Calculated properties

ZrTiN (Pmmn) by r²SCAN => R(450 nm) 53 %, R(550 nm) 54 %, R(633 nm) 56 %, R(650 nm) 56 %
monoclinic As<sub>2</sub>Se<sub>3</sub>, substitutional Ge impurity at the As site (Ge<sub>As</sub>), site 4e at 0.37 0.2 0.76, in the growth that favours it most by r²SCAN+rVV10 with HSE06 band edges => ΔH<sub>f</sub> (E<sub>F</sub> = E<sub>VBM</sub> + E<sub>g</sub>/2) 0.65 eV
cuprite Cu<sub>2</sub>O, H in an interstitial position (H<sub>i</sub>), in the growth that favours it most by r²SCAN with HSE06 band edges => defect formation energy of the 0 charge state for E<sub>F</sub> at the valence band edge 1.72 eV, defect formation energy of the -1 charge state for E<sub>F</sub> at the valence band edge 3.42 eV
Y<sub>4</sub>ZnGe<sub>3</sub> (Pmm2) by r²SCAN => electric field gradient (EFG) V<sub>zz</sub> at zinc nuclei 1.81 ×10²¹ V/m², EFG asymmetry (Zn) 0.91, Zn NQCC (absolute value) 5.33 MHz, Zn NQR frequency ν<sub>NQR</sub> (highest line) 1.43 MHz
Li<sub>2</sub>HfN<sub>2</sub> (P-3m1) by r²SCANh => calculated direct gap E<sub>g</sub>^dir 3.83 eV, calculated band-gap energy (incl. SOC) 2.90 eV, density 7.43 g/cc, E<sub>compound</sub> − E<sub>competing</sub> phases -115 meV/atom
K2CrCl5·H2O (Pnma) by r²SCAN+U (remark: without LO-TO splitting) => highest-frequency Γ mode without LO–TO splitting 3466 cm^-1
CsPu<sub>3</sub>F<sub>10</sub> (Cm) by r²SCAN => hull distance 34 meV/atom, cohesive energy per atom 5.35 eV atom⁻¹, density 7.71 g/cc, formation energy with SOC -3.953 eV atom⁻¹
KSb(SO<sub>4</sub>)<sub>2</sub> (P2<sub>1</sub>/c) by r²SCAN => potassium 3p occupation number per atom 6.0, DOS-weighted average of E − E<sub>VBM</sub> over occupied K 3p states -10.36 eV, antimony 5s occupation number per atom 1.7, DOS-weighted average of E − E<sub>VBM</sub> over occupied Sb 5s states -5.64 eV, antimony 5p occupation number per atom 1.4, DOS-weighted average of E − E<sub>VBM</sub> over occupied Sb 5p states -4.22 eV
AgNa<sub>2</sub>LaI<sub>6</sub> (R3) by GGA-PBEsol => frequency of the lowest Γ-point optical mode (negative values denote imaginary frequencies) 30.32 cm^-1, orientationally averaged electronic relative permittivity ε<sub>r</sub>,∞ 4.546, zero-frequency electronic refractive index (directional average) 2.132, Δn (n<sub>e</sub> − n<sub>o</sub>) 0.033
C<sub>14</sub>H<sub>18</sub>Cl<sub>2</sub>N<sub>6</sub>O<sub>6</sub>Pd (P-1) by r²SCAN+rVV10 => 44 component of the elastic stiffness tensor in Voigt notation 4.6 GPa, 55 component of the elastic stiffness tensor in Voigt notation 4.6 GPa, 66 component of the elastic stiffness tensor in Voigt notation 5.7 GPa, 14 component of the elastic stiffness tensor in Voigt notation -0.4 GPa, 15 component of the elastic stiffness tensor in Voigt notation -1.0 GPa, 16 component of the elastic stiffness tensor in Voigt notation 0.2 GPa
TaPd<sub>6</sub>Te (P4/mmm) by r²SCAN => 11 component of the elastic stiffness tensor in Voigt notation 232 GPa, 12 component of the elastic stiffness tensor in Voigt notation 137 GPa, 13 component of the elastic stiffness tensor in Voigt notation 122 GPa, 33 component of the elastic stiffness tensor in Voigt notation 197 GPa, 44 component of the elastic stiffness tensor in Voigt notation 23.8 GPa, 66 component of the elastic stiffness tensor in Voigt notation 92.8 GPa
Zn2TeSe (I-42d), N on Te's site by r²SCAN+rVV10 with HSE06 band edges => E(0/-) - E<sub>VBM</sub> 0.06 eV, E<sub>CBM</sub> - E(0/-) 2.23 eV
Ca<sub>3</sub>Cu<sub>2</sub>O<sub>4</sub>Cl<sub>2</sub> (I4/mmm), at 300 K by r²SCAN => ω at 50% κ<sub>ph</sub> accumulation 112 cm^-1, ω at 90% κ<sub>ph</sub> accumulation 330 cm^-1
CsAuUTe<sub>3</sub> (Cmcm) by r²SCAN+rVV10 => mean atoms-in-molecules (AIM) basin volume for Cs 37.8 Å3, mean atoms-in-molecules (AIM) basin volume for Au 26.2 Å3, mean atoms-in-molecules (AIM) basin volume for U 22.3 Å3, mean atoms-in-molecules (AIM) basin volume for Te 41.5 Å3
BaPd<sub>3</sub>In<sub>5</sub> (Cmcm) by r²SCAN => plasma energy 3.84 eV, rms Fermi velocity ⟨v_F²⟩^(1/2) 5.57 ×10⁵ m/s, λ × ρ<sub>0</sub> 20.1 ×10⁻¹⁶ Ω m², plasma frequency along the direction where it is lowest 2.96 eV, maximum plasma frequency 4.80 eV, resistivity × MFP along the best axis 13.5 ×10⁻¹⁶ Ω m²
La2Ag2O2TeSe (P4mm) by HSE06 + SOC => σ/τ (undoped, 900 K) 3.8e-05 ×10¹⁸ per Ω m s